Calculated properties

- YThPd6 (space group P4/mmm): r2SCAN cell volume (8 atoms) 141.8 Å³
- Al3GaO6 (space group Pm): PBEsol cell volume 93.39 Å³, number of formula units Z 1, volume per atom 9.339 Å³
- VCr3Ru4 (space group Im-3m): r2SCAN cell volume (Z = 2) 214.5 Å³
- K3BS3O12 (space group Ibca): r2SCAN cell volume (152 atoms) 2268 Å³
- Mo3W5 (space group I-4m2): r2SCAN cell volume (16 atoms) 253.0 Å³
- W5B21 (space group P6_3/m): vdW-DF3-opt2 cell volume (52 atoms) 443.0 Å³, volume per atom 8.520 Å³
- A15 Ta3Au: PBEsol cell volume (8 atoms) 138.7 Å³, volume per atom 17.34 Å³
- HfSi5C3Ge3 (space group Pm): PBEsol cell volume 182.0 Å³, number of atoms in the cell 12